First-principles data

- AgC4Mg3O12 (C2, monoclinic), T = 300 K: DFT (r2SCAN) frequency ω at which the normalized cumulative κL reaches 50% 66 cm-1, frequency ω at which the normalized cumulative κL reaches 90% 225 cm-1
- AlIr4Sc3(011) surface (Pmmm, orthorhombic), terminated by half a layer of IrAl, with ScIr beneath: DFT (r2SCAN) surface energy per unit area 2.42 J/m²
- monoclinic HoKO8W2(001) surface, O-terminated, with O and O beneath, from the bulk band edges: DFT (r2SCAN) (remark: 4f levels left out) surface ionisation energy 7.83 eV
- MgNa2STe2Zn (Cm, monoclinic): DFT (LDA) (remark: doubtful: it includes the strain energy of another functional's geometry) heat of formation -0.86 eV atom⁻¹
- Ag3Ge3P6Sn2 (I-43m, cubic): DFT (r2SCAN) nearest-neighbour Ge–P distance 2.34 Å, nearest-neighbour Ag–P distance 2.60 Å, nearest-neighbour Sn–P distance 2.62 Å
- TiGe3N5 (Pnma): DFT (r2SCAN) mean atomic volume 15.5 Å³ per atom
- BaF4Fe (Cmc2_1, orthorhombic): r2SCAN+U nearest-neighbour Fe–F distance 1.98 Å, nearest-neighbour Ba–F distance 2.63 Å
- Co4Ge12Ho7In (P4/m, tetragonal): DFT (r2SCAN) volume-normalized absorption cross section of a small nanosphere in water (400–700 nm) 12 μm²/μm³, volume-normalized absorption cross section of a small nanosphere in water (700–1350 nm) 4.7 μm²/μm³
- Hf2ON2 (I4/mmm): DFT (r2SCAN) per-axis rms displacement of Hf atoms from equilibrium at 298 K 0.064 Å, per-axis rms displacement of O atoms from equilibrium at 298 K 0.120 Å, per-axis rms displacement of N atoms from equilibrium at 298 K 0.077 Å
- BaSiO3(001)/Al4CO4(010) interface: r2SCAN+rVV10 with HSE06 band edges VBO (BaSiO3 − Al4CO4) -0.857 eV, CBO (BaSiO3 − Al4CO4) 0.394 eV
- L10 PdZn(100) surface, Pd-terminated, with Zn beneath and, on the other side, Zn-terminated, with Pd beneath: DFT (r2SCAN) mean surface energy γ 1.73 J/m², average isotropic surface stress (positive = tensile) 1.0 N/m
- BaO7Ta2Tl2 (I4/mmm, tetragonal): r2SCAN + spin-orbit coupling valence-band spin splitting 0.00 meV, spin-splitting parameter α of the valence band 0.00 eV Å, SOC-induced conduction-band spin splitting 0.00 meV, spin-splitting strength α in the conduction band 0.00 eV Å
- IrNTe (P2_1/c, monoclinic): DFT-PBEsol (remark: doubtful: two programs disagree under PBEsol) heat of formation 0.26 eV atom⁻¹
- solid solution of rhodium in iridium at a temperature of 800 K: DFT (r2SCAN) grain boundary segregation free energy -0.091 eV, grain boundary segregation energy for the lowest-energy site -0.118 eV, misfit volume ΔV -0.523 Å³
- CdH6Li2Ru (Cm, monoclinic), 99Ru nuclear gamma resonance (NGR) spectrum: DFT (r2SCAN) isomer shift (IS) at the Ru site relative to Ru metal -0.22 mm/s, e²qQ for Ru 0.62 mm/s, ruthenium electric field gradient (Vzz) 8.03 ×10²¹ V/m², Ru-site field-gradient asymmetry parameter 0.95
- H6InNO6P2 (P6_3mc, hexagonal): r2SCAN+rVV10 energy separation ΔE to the next valence band 0.00 eV
- CrO2(101)/Cu(111) interface: r2SCAN+rVV10 W_sep 1.94 J/m², d_min (film–substrate) 1.95 Å, Φ(CrO2) − Φ(Cu) 0.971 eV
- CdP2Si (I-42d, tetragonal), P_{Cd} center: hybrid DFT (HSE06) ε(3+/2+) − Ev 0.13 eV, Ec − ε(3+/2+) 1.88 eV, ε(2+/+) − Ev 0.40 eV, Ec − ε(2+/+) 1.61 eV, ε(+/0) − Ev 1.08 eV, Ec − ε(+/0) 0.94 eV
- Fe56Y21B23 glass: DFT (r2SCAN) (remark: a learned potential made the glass) mass density (ρ) 6.039 g/cm3, formation energy 0.000 eV atom⁻¹
- Cu5PSe4Cl2 (Amm2): DFT (r2SCAN) conduction-band effective mass 0.26 m_e
- Dy2Na3Te6Tm (C2/m, monoclinic): r2SCAN+rVV10 conduction-band effective mass 0.45 m_e
- CdH10N4O8S2 (P-1, triclinic), free holes: HSE06 + spin-orbit coupling peak relaxation-time-normalized power factor at room temperature 11 ×10¹⁰ W/(m K² s), peak relaxation-time-normalized power factor at 600 K 17 ×10¹⁰ W/(m K² s), peak relaxation-time-normalized power factor at 900 K 19 ×10¹⁰ W/(m K² s)
- LaMg2N4Nb (Pmn2_1, orthorhombic), Ca_{La} center: r2SCAN with HSE06 band edges (remark: further charges may be stable) PL FWHM (300 K, electron capture, initial charge 0) 0.39 eV
- Br5Cs2LiSn (Cmc2_1, orthorhombic): r2SCAN+rVV10 average partial charge on cesium by Bader partitioning 0.84 e, average partial charge on lithium by Bader partitioning 0.90 e, average partial charge on tin by Bader partitioning 1.18 e, average partial charge on bromine by Bader partitioning -0.75 e